Calculated properties

[r2SCAN] Cd4Se5Sn [I-4]: lowest optical phonon at the zone centre (negative if imaginary) = 36.95 cm⁻¹
[PBEsol] AgCu5 [P4/mmm], +1.5% uniaxial strain along [110], other dimensions held: lowest optical phonon at the zone centre (negative if imaginary) = 78.28 cm⁻¹
[PBEsol] Zn3PI3 [Pm]: lowest optical phonon at the zone centre (negative if imaginary) = 35.61 cm⁻¹, mean electronic relative permittivity = 6.155, long-wavelength refractive index (mean over directions) = 2.481
[PBEsol] IrMo2Ni [I4/mmm]: lowest optical phonon at the zone centre (negative if imaginary) = 127.0 cm⁻¹, resistivity from phonons at 300 K (in the basal plane) = 21.10 μΩ cm, resistivity from phonons at 300 K (along c) = 54.79 μΩ cm, electron-phonon coupling constant λ = 0.995, electrons' mean free path at 300 K = 5.509 nm
[r2SCAN] Al6Cu2Pt3Rh [I4mm], -1% biaxial strain in the (001) plane: lowest optical phonon at the zone centre (negative if imaginary) = 61.98 cm⁻¹
[r2SCAN] paraelectric barium aluminum oxide, -1.5% uniaxial strain along [1-100]: lowest optical phonon at the zone centre (negative if imaginary) = 64.20 cm⁻¹
[SevenNet-l3i5 (machine-learned potential)] Ag4CaPd [F-43m]: lowest optical phonon at the zone centre (negative if imaginary) = 10.69 cm⁻¹
[r2SCAN] AgCl4Cs5 [I4/mmm], -0.8% uniaxial strain along [001]: lowest optical phonon at the zone centre (negative if imaginary) = 14.42 cm⁻¹
[PBEsol] Ca2Os2Ge2C [C2/m], on the lattice of Ca2Fe2Ge2C: lowest optical phonon at the zone centre (negative if imaginary) = 119.8 cm⁻¹
[PET-OMAD-S+D3(BJ) (machine-learned potential)] IrKS2 [R3m]: lowest optical phonon at the zone centre (negative if imaginary) = 120.0 cm⁻¹
[PBEsol] InPt5 [P-62m], +1.6% biaxial strain in the (0001) plane: lowest optical phonon at the zone centre (negative if imaginary) = 68.61 cm⁻¹
[r2SCAN] VFePtPd [I-4m2] (remark: doubtful): lowest optical phonon at the zone centre (negative if imaginary) = 136.3 cm⁻¹
[PET-OMAD-S (machine-learned potential)] AlPt3 [Pm-3m], -2.4% biaxial strain in the (001) plane: lowest optical phonon at the zone centre (negative if imaginary) = 105.3 cm⁻¹
[SG4] CHf2InZr [P4/mmm], on the lattice of Hf2TiInC: lowest optical phonon at the zone centre (negative if imaginary) = 133.9 cm⁻¹
[r2SCAN+D3(BJ)] ScAlF6 [Fm-3m]: lowest optical phonon at the zone centre (negative if imaginary) = -44.80 cm⁻¹, mean electronic relative permittivity = 1.999, long-wavelength refractive index (mean over directions) = 1.414, birefringence (extraordinary less ordinary index) = 0.000
[PBEsol] GaVO4 (gallium orthovanadate) [I41/amd], on the lattice of ScVO4: lowest optical phonon at the zone centre (negative if imaginary) = -78.51 cm⁻¹, mean electronic relative permittivity = 5.505, long-wavelength refractive index (mean over directions) = 2.346, birefringence (extraordinary less ordinary index) = 0.062
[r2SCAN] Pd3RuSi8 [Pm-3m]: lowest optical phonon at the zone centre (negative if imaginary) = 100.8 cm⁻¹
[PBEsol] In4Rb [I4/mmm]: lowest optical phonon at the zone centre (negative if imaginary) = 40.66 cm⁻¹, resistivity from phonons at 300 K (in the basal plane) = 16.08 μΩ cm, resistivity from phonons at 300 K (along c) = 50.43 μΩ cm, electron-phonon coupling constant λ = 0.382, electrons' mean free path at 300 K = 10.80 nm
[PET-OMAD-S+D3(BJ) (machine-learned potential)] AuNaSe [F-43m]: lowest optical phonon at the zone centre (negative if imaginary) = 40.10 cm⁻¹
[HSE06+D3(BJ)] Ga6SSe5 [P3m1], +1.6% uniaxial strain along [1-100]: lowest optical phonon at the zone centre (negative if imaginary) = 18.83 cm⁻¹
[r2SCAN] ClN3Si [P21/m]: lowest optical phonon at the zone centre (negative if imaginary) = 35.30 cm⁻¹, mean electronic relative permittivity = 3.328, long-wavelength refractive index (mean over directions) = 1.824
[SevenNet-0 (machine-learned potential)] ordered Ta0.5Nb0.5PO5 [Amm2]: lowest optical phonon at the zone centre (negative if imaginary) = 59.13 cm⁻¹
[PET-MAD-S 1.6 (machine-learned potential)] BaTiN2 [I-42d]: lowest optical phonon at the zone centre (negative if imaginary) = 86.37 cm⁻¹
[r2SCAN] Co3Mo2Ni [P-6m2]: lowest optical phonon at the zone centre (negative if imaginary) = 67.28 cm⁻¹